First-principles data

We ran PBEsol+DMFT on monoclinic Nb2ScO6 (010) in P21/c (film thickness 4.8 Å) and found that its electronic heat capacity coefficient is 6.048 mJ/(mol K²). When monoclinic TiPb3O5 in P21/m is calculated with r²SCAN+rVV10, harmonic, at constant volume, the isochoric heat capacity at 298 K from r2SCAN harmonic lattice dynamics is 188.1 J/(mol K). We ran PBEsol+DMFT on NbO-type MoN and found that its electronic heat capacity coefficient is 2.294 mJ/(mol K²). When rhombohedral NbHfC in R3m is calculated with PBEsol, the lowest optical phonon frequency at Γ (imaginary shown as negative) is 160.2 1/cm, the orientation-averaged linear thermal expansion coefficient αL(300 K) is 4.739 ppm/°C, the Grüneisen parameter at 300 K is 1.141, the Cp (300 K) is 61.74 J/(mol K) and the S at 298.15 K is 73.44 J/(mol K). When rhombohedral La2ON in R-3m is calculated with r²SCAN, the E_hull is 0.0 meV atom⁻¹, the cohesive energy (E_coh) is 6.25 eV/atom, the DOS at the Fermi level is 0.30 per eV per atom, the bare linear specific-heat coefficient γb is 2.84 mJ/(mol K²) and the volumetric mass density is 7.19 g cm⁻³. When wurtz-stannite CdCu2SiSe4 is calculated with r²SCAN+rVV10, quasi-harmonic to first order, at constant pressure, with the electrons' part, if any, the r2SCAN-calculated heat capacity Cp at 300 K is 188.0 J/(mol K). We ran r²SCAN+U on rhombohedral Fe2BiYO6 in R3 and found that its vib. entropy (50 K) is 16 J/(mol K), its vib. entropy (100 K) is 55 J/(mol K), its vib. entropy (200 K) is 142 J/(mol K), its vib. entropy (298 K) is 216 J/(mol K), its vib. entropy (600 K) is 371 J/(mol K) and its vib. entropy (1000 K) is 494 J/(mol K). When tetragonal Ga4Na in I4/mmm is calculated with r²SCAN, the E_hull is 0.0 meV atom⁻¹, the cohesive energy (E_coh) is 2.67 eV/atom, the DOS at the Fermi level is 0.18 per eV per atom, the bare linear specific-heat coefficient γb is 2.10 mJ/(mol K²) and the volumetric mass density is 5.12 g cm⁻³. In the lab, ThOS (P4/nmm) shows a heat capacity of 67.25 J/(mol K) (PbFCl type, 298.15 K). When tetragonal ThOS in P4/nmm is calculated with r²SCAN, the heat capacity at 50 K and constant volume is 14.1 J/(mol K), the heat capacity at 100 K and constant volume is 34.5 J/(mol K), the heat capacity at 200 K and constant volume is 56.7 J/(mol K), the heat capacity at 298 K and constant volume is 65.1 J/(mol K), the heat capacity at 600 K and constant volume is 72.3 J/(mol K) and the heat capacity at 1000 K and constant volume is 73.8 J/(mol K). When orthorhombic Sn6Ag6Ca in Immm is calculated with r²SCAN, the E_hull is 76 meV atom⁻¹, the cohesive energy (E_coh) is 3.04 eV/atom, the DOS at the Fermi level is 0.33 per eV per atom, the bare linear specific-heat coefficient γb is 10.0 mJ/(mol K²), the volumetric mass density is 8.04 g cm⁻³ and the formation energy with SOC is -0.052 eV/atom. We ran r²SCAN+DMFT at 600 K with a fixed double counting on VCr2C in Cmcm and found that its percentage of magnetic-ion-derived states at the poorer edge of the DMFT gap Eg, reported as 0 if Eg is zero or set by a wide band is 0.00 % and its electronic heat capacity coefficient by DMFT is 8.4 mJ/(mol K²). We ran r²SCAN+rVV10 on orthorhombic Bi2ZnCaBa in Cmc21 and found that its vib. entropy (50 K) is 45.5 J/(mol K), its vib. entropy (100 K) is 106.5 J/(mol K), its vib. entropy (200 K) is 184.0 J/(mol K), its vib. entropy (298 K) is 232.5 J/(mol K), its vib. entropy (600 K) is 318.5 J/(mol K) and its vib. entropy (1000 K) is 382.0 J/(mol K). When hexagonal Mg6YCa2 in P6/mmm is calculated with r²SCAN, the E_hull is 80 meV atom⁻¹, the cohesive energy (E_coh) is 2.10 eV/atom, the DOS at the Fermi level is 0.78 per eV per atom, the bare linear specific-heat coefficient γb is 16.65 mJ/(mol K²) and the volumetric mass density is 2.07 g cm⁻³. When an atomically thin sheet of O3-CoO2 (N = 2 layers) is calculated with PBEsol+DMFT, the electronic heat capacity coefficient is 23.748 mJ/(mol K²). When orthorhombic Ni2ZnCa2 in Immm is calculated with PBEsol+DMFT, the electronic heat capacity coefficient is 7.420 mJ/(mol K²). When a (001) film of MgScNi (about 8 Å thick (on the ordered crystal's own axes), with Zn for the outermost Mg) is calculated with PBEsol+DMFT, the electronic heat capacity coefficient is 6.609 mJ/(mol K²). We ran r²SCAN on monoclinic GaIn6Mg2 in C2/m and found that its E_hull is 62 meV atom⁻¹, its cohesive energy (E_coh) is 2.32 eV/atom, its DOS at the Fermi level is 0.40 per eV per atom, its bare linear specific-heat coefficient γb is 8.55 mJ/(mol K²) and its volumetric mass density is 6.12 g cm⁻³. We ran r²SCAN on monoclinic ScY5 in Cm and found that its E_hull is 24 meV atom⁻¹, its cohesive energy (E_coh) is 4.08 eV/atom, its DOS at the Fermi level is 0.86 per eV per atom, its bare linear specific-heat coefficient γb is 12.12 mJ/(mol K²) and its volumetric mass density is 4.20 g cm⁻³. We ran r²SCAN on orthorhombic Zn8Ag3Sr3 in Immm and found that its E_hull is 52 meV atom⁻¹, its cohesive energy (E_coh) is 2.05 eV/atom, its DOS at the Fermi level is 0.45 per eV per atom, its bare linear specific-heat coefficient γb is 14.7 mJ/(mol K²) and its volumetric mass density is 6.43 g cm⁻³. When monoclinic Al3CuZr2 in Cm is calculated with r²SCAN, the E_hull is 50 meV atom⁻¹, the cohesive energy (E_coh) is 4.86 eV/atom, the DOS at the Fermi level is 0.37 per eV per atom, the bare linear specific-heat coefficient γb is 5.16 mJ/(mol K²) and the volumetric mass density is 5.21 g cm⁻³. When tetragonal Pd4Sr2GeSi3 in P-4m2 is calculated with r²SCAN, the E_hull is 35 meV atom⁻¹, the cohesive energy (E_coh) is 4.51 eV/atom, the DOS at the Fermi level is 0.45 per eV per atom, the bare linear specific-heat coefficient γb is 10.7 mJ/(mol K²) and the volumetric mass density is 6.69 g cm⁻³. When Si5O(AsO4)6 in R-3 is calculated with r²SCAN, harmonic, the ratio of upper to lower edge energy of the lowest-energy phonon gap with the r2SCAN meta-GGA (taken as 1 if gapless) is 1.1, the zero-point energy (ZPE) calculated with r2SCAN is 92.1 meV atom⁻¹ and the S_vib(298 K, r2SCAN) is 522 J/(mol K). When Y3Zn2Ga in P4/mmm is calculated with r²SCAN, the E_hull is 32 meV atom⁻¹, the cohesive energy (E_coh) is 3.51 eV/atom, the DOS at the Fermi level is 0.78 per eV per atom, the bare linear specific-heat coefficient γb is 11.04 mJ/(mol K²) and the volumetric mass density is 5.70 g cm⁻³. When Cu3Au-type Ir3V is calculated with PBEsol+DMFT, the electronic heat capacity coefficient is 5.564 mJ/(mol K²).